formula & symmetry & theory & result \\
\hline
Ga2Ca & R-3m, no. 166 & PBE & volume of the conventional unit cell (hexagonal axes) 226.4 Å³; number of atoms in the cell 9 \\
NiY2RaO5 & Immm, no. 71 & r2SCAN & volume of the conventional unit cell 250.2 Å³; number of formula units Z 2 \\
β-silicon nitride & - & PW91 & volume of the conventional unit cell 149.8 Å³; number of atoms in the cell 14 \\
stannite-type FeCu2GeSe4 & - & SevenNet-l3i5 (machine-learned potential) & volume of the conventional unit cell 355.3 Å³; number of atoms in the cell 16 \\